DFT results

- HfMnP (space group Pnma, no. 62): revTPSS total magnetic moment per formula unit 1.9 μB
- CoNiSi (space group Pnma, no. 62): r²SCAN (remark: the magnetic order is undecided) total spin moment per formula unit 0.00 μB
- Co$_{6}$H (space group R-3m, no. 166): r²SCAN total magnetic moment per formula unit 10.67 μB
- Li2FeCoO4 (space group C2/m): AM05 (remark: another spin order may be lower) total magnetic moment per formula unit 4.80 Bohr magnetons
- Na2LiMnH6 (space group P-3m1): LDA (remark: another spin order may be lower) total spin moment 2.0 μB per formula unit
- CaMnO3 (space group R-3): r²SCAN total magnetic moment per formula unit 0.00 Bohr magnetons
- Li$_{2}$Ni$_{12}$As$_{7}$ (space group P-6, no. 174): GGA-PBE total magnetic moment 0.00 μB/formula unit
- EuPd$_{3}$B (space group Pm-3m, no. 221): LDA (VWN) (remark: other calculations of this phase find no net moment) total magnetic moment per formula unit 6.69 μB
- Fe2MnPdNi4 (space group P4/mmm): HSE06 (remark: another spin order may be lower) total magnetic moment per formula unit 13.14 μB
- Cs$_{4}$Mn$_{3}$(AsF$_{6}$)F$_{9}$ (space group Pmmn, no. 59): r2SCAN+U total moment μ$_{tot}$ 0.00 μB per formula unit
- Y5Sb3 (space group P63/mcm): r2SCAN+rVV10 (remark: the magnetic order is undecided) total magnetic moment per formula unit 1.24 μB
- Fe$_{3}$MnNi$_{12}$ (space group P4/mmm, no. 123): optB88-vdW (remark: another spin order may be lower) magnetic moment 19.01 μB per formula unit